Zr3NbMoMnGe3 (Imm2) | r²SCAN | unit cell volume 645.1 Å³ | number of formula units Z 4 | volume per atom 17.92 Å³